Within r2SCAN with HSE06 band edges, a Zn-on-Te antisite defect (Zn_{Te}) in zincospiroffite (Zn2Te3O8) (Wyckoff position 4e at (0, 0.87, 0.25)) (remark: further charges may be stable) is found to have a zero phonon line (electron capture at charge -1) of 3.25 eV, a relaxation energy (electron capture at charge -1) of 1.02 eV, a mean phonon energy (electron capture at charge -1) of 59 meV, a lower bound on the Huang Rhys factor (electron capture at charge -1) of 17.5, a classical barrier to nonradiative capture (electron capture at charge -1) of 1.21 eV and an emission peak if radiative (electron capture at charge -1) of 2.23 eV.

Within r2SCAN with HSE06 band edges, a Co-on-Mg substitution (Co_{Mg}) in CaMg3GeN4 (space group #8) (Wyck. 2a, frac. coords. 0.34 0 0.54) (remark: further charges may be stable) is found to have a zero phonon line (hole capture at charge 0) of 1.20 eV, a relaxation energy (hole capture at charge 0) of 0.87 eV, a mean phonon energy (hole capture at charge 0) of 42 meV, a lower bound on the Huang Rhys factor (hole capture at charge 0) of 20.7 and a classical barrier to nonradiative capture (hole capture at charge 0) of 0.03 eV.

Within r2SCAN+rVV10 with HSE06 band edges, a Te vacancy (V_{Te}) in BaYCuTe2Se (space group #63) (remark: further charges may be stable) is found to have a zero phonon line (hole capture at charge +1) of 0.76 eV, a relaxation energy (hole capture at charge +1) of 0.55 eV, a mean phonon energy (hole capture at charge +1) of 13 meV, a lower bound on the Huang Rhys factor (hole capture at charge +1) of 41.1 and a classical barrier to nonradiative capture (hole capture at charge +1) of 0.02 eV.

Sm on Cu's site in Cu6SnWS8 (space group F-43m) was studied in r2SCAN with HSE06 band edges (remark: further charges may be stable), where its zero phonon line (hole capture at charge +1) equals 0.95 eV, its relaxation energy (hole capture at charge +1) equals 0.75 eV, its mean phonon energy (hole capture at charge +1) equals 14 meV, its lower bound on the Huang Rhys factor (hole capture at charge +1) equals 54.3 and its classical barrier to nonradiative capture (hole capture at charge +1) equals 0.01 eV.